Computed values

CaMg5La4 (P4/mmm) was studied in SevenNet-l3i5 (machine-learned potential), where its unit cell volume (Z = 1) equals 311.8 Å³ and its volume per atom equals 31.18 Å³.

vacancy-ordered double perovskite Rb2WCl6 (Fm-3m) was studied in r2SCAN meta-GGA, where its unit cell volume equals 986.0 Å³ and its number of formula units Z equals 4.

AgMnAs (P$\bar{6}$2m, No. 189) was studied in r2SCAN meta-GGA, where its unit cell volume (9 atoms) equals 159.2 Å³.

Within r2SCAN meta-GGA, SnTi$_2$Ba$_2$O$_8$ (C2/m, No. 12) is found to have a unit cell volume (Z = 2) of 393.2 Å³.

AlZnCa$_6$ (I4/mmm, No. 139) was studied in PET-OMat-S (machine-learned potential), where its unit cell volume equals 540.2 Å³, its number of atoms in the cell equals 16 and its volume per atom equals 33.76 Å³.

Within MACE-MPA-0 (machine-learned potential), face-centered cubic platinum is found to have a unit cell volume (4 atoms) of 62.88 Å³.

Within r2SCAN meta-GGA, PtCu3 (Pm-3m) is found to have a unit cell volume of 50.24 Å³ and a number of formula units Z of 1.

Within r2SCAN meta-GGA, WTiC$_2$ (I4$_1$/amd, No. 141) is found to have a unit cell volume (16 atoms) of 162.4 Å³.

PdB$_3$ (P1, No. 1) was studied in r2SCAN meta-GGA, where its unit cell volume equals 671.0 Å³, its number of atoms in the cell equals 72 and its volume per atom equals 9.320 Å³.

alpha-calcium fluoride was studied in revPBE, where its unit cell volume equals 174.4 Å³, its number of formula units Z equals 4 and its volume per atom equals 14.53 Å³.

Within HSE06 hybrid DFT, gallium oxide (C2/m, No. 12) is found to have a unit cell volume of 330.3 Å³ and a number of formula units Z of 6.

HgMg$_2$Te$_3$ (Cc, No. 9) was studied in HSE06 hybrid DFT, where its unit cell volume (24 atoms) equals 822.7 Å³.

Within EAM (force field), AuPdTi$_2$ (Pmm2, No. 25) is found to have a unit cell volume (Z = 1) of 69.10 Å³ and a volume per atom of 17.28 Å³.

Within GGA-PBEsol, Fe$_2$VNb (P4/mmm, No. 123) is found to have a unit cell volume of 49.86 Å³ and a number of atoms in the cell of 4.

Bi$_{16}$Al$_{31}$MoSb$_{16}$ (C2, No. 5) was studied in r²SCAN+rVV10, where its unit cell volume equals 3907 Å³ and its number of formula units Z equals 2.

Ga$_3$CuAs$_2$Se$_2$ (P$\bar{4}$m2, No. 115) was studied in GGA-PBEsol, where its unit cell volume equals 177.0 Å³ and its number of formula units Z equals 1.